Simulation summary

LaYAl4 (No. 216) | r²SCAN | unscreened Drude ħω_p: 3.50 eV | lowest plasmon energy ħω_pl: 13.76 eV | −Re(ε)/Im(ε) at a wavelength of 633 nm: 0.14 | fraction of incident sunlight absorbed by an opaque specimen: 38 % | T_lum (film thickness 10 nm): 16 % | mean imaginary part of the interband dielectric function from 800 to 2500 nm: 43
TiPtAuAl (No. 216) | r²SCAN | unscreened Drude ħω_p: 4.54 eV | lowest plasmon energy ħω_pl: 13.02 eV | fraction of incident sunlight absorbed by an opaque specimen: 47 % | T_lum (film thickness 10 nm): 32 % | mean imaginary part of the interband dielectric function from 800 to 2500 nm: 32
La3IrPt2Ga3 (No. 189) | r²SCAN | unscreened Drude ħω_p: 3.44 eV | lowest bare plasma energy over all polarisations: 3.10 eV | lowest plasmon energy ħω_pl: 13.73 eV | fraction of incident sunlight absorbed by an opaque specimen: 44 % | T_lum (film thickness 10 nm): 30 % | width of the hyperbolic region: 0.00 eV
Ba2ZnGa3 (No. 69) | r²SCAN | unscreened Drude ħω_p: 3.06 eV | lowest bare plasma energy over all polarisations: 1.37 eV | lowest plasmon energy ħω_pl: 10.04 eV | −Re(ε)/Im(ε) at a wavelength of 633 nm: 0.50 | fraction of incident sunlight absorbed by an opaque specimen: 48 % | T_lum (film thickness 10 nm): 54 %
ScZrCu6 (Pmm2) | r²SCAN | unscreened Drude ħω_p: 4.06 eV | lowest bare plasma energy over all polarisations: 3.56 eV | lowest plasmon energy ħω_pl: 13.73 eV | fraction of incident sunlight absorbed by an opaque specimen: 41 % | T_lum (film thickness 10 nm): 31 % | width of the hyperbolic region: 0.00 eV
Y2MgIn (Fm-3m) | r²SCAN | unscreened Drude ħω_p: 2.83 eV | lowest plasmon energy ħω_pl: 12.22 eV | onset of interband transitions: 0.56 eV | fraction of incident sunlight absorbed by an opaque specimen: 45 % | T_lum (film thickness 10 nm): 22 % | mean imaginary part of the interband dielectric function from 800 to 2500 nm: 25
Ca3Cu4Ga4 (No. 217) | r²SCAN | unscreened Drude ħω_p: 3.91 eV | lowest plasmon energy ħω_pl: 12.35 eV | −Re(ε)/Im(ε) at a wavelength of 633 nm: 0.29 | fraction of incident sunlight absorbed by an opaque specimen: 39 % | T_lum (film thickness 10 nm): 23 % | mean imaginary part of the interband dielectric function from 800 to 2500 nm: 32
Sc4GeTe3 (No. 139) | r²SCAN | unscreened Drude ħω_p: 3.58 eV | lowest bare plasma energy over all polarisations: 2.48 eV | lowest plasmon energy ħω_pl: 16.80 eV | fraction of incident sunlight absorbed by an opaque specimen: 60 % | T_lum (film thickness 10 nm): 41 % | width of the hyperbolic region: 0.00 eV